DFT results

At the r²SCAN level, orthorhombic TaFeP in Pnma shows a conventional cell volume (Z = 4) of 149.2 Å³. According to r²SCAN, tetragonal PbGe in I-4m2 has a conventional cell volume of 102.3 Å³, a number of atoms in the cell of 4 and a volume per atom of 25.57 Å³. According to GGA-PBEsol, CdHg3S4 in P-43m has a conventional cell volume of 202.8 Å³ and a number of formula units Z of 1. According to r²SCAN+U, tetragonal uranyl dichloride in I4122 has a conventional cell volume of 1990 Å³ and a number of atoms in the cell of 40. According to PBE+U, NiFe2Cr2O8 in Cmce has a conventional cell volume (52 atoms) of 582.4 Å³. At the HSEsol+SOC level, hexagonal CaSb in P63/mmc shows a conventional cell volume (4 atoms) of 126.4 Å³ and a volume per atom of 31.61 Å³. According to SevenNet-l3i5 (machine-learned potential), trigonal Mo2Si in P-3m1 has a conventional cell volume (3 atoms) of 44.34 Å³. At the r²SCAN level, rhombohedral BaNiGe2 in R-3m shows a conventional cell volume (hexagonal axes, Z = 3) of 264.3 Å³. According to GGA-PBEsol, hexagonal VGaO3 in P63/mmc has a conventional cell volume (10 atoms) of 103.0 Å³. At the r²SCAN level, cubic YMgPdGa in F-43m shows a conventional cell volume (Z = 4) of 311.8 Å³ and a volume per atom of 19.49 Å³. At the optB86b-vdW level, rhombohedral Ta4Mo in R-3m shows a conventional cell volume (hexagonal axes, 15 atoms) of 260.8 Å³ and a volume per atom of 17.38 Å³. At the r²SCAN+rVV10 level, monoclinic Ag2Cr3(P2S6)S4 in C2 shows a conventional cell volume of 699.0 Å³ and a number of formula units Z of 2. According to PBE+D3(BJ), NbSSe in R3m has a conventional cell volume (hexagonal axes, Z = 3) of 177.1 Å³. According to r²SCAN, tetragonal ordered KCl0.5I0.5 in P4/mmm has a conventional cell volume of 154.9 Å³ and a number of atoms in the cell of 4. At the r²SCAN+rVV10 level, trigonal ScAlP2 in P3m1 shows a conventional cell volume (Z = 20) of 1566 Å³ and a volume per atom of 19.57 Å³. At the MACE-MPA-0 (machine-learned potential) level, rhombohedral gadolinium(II) oxide in R3m shows a conventional cell volume (hexagonal axes, Z = 3) of 115.9 Å³ and a volume per atom of 19.32 Å³.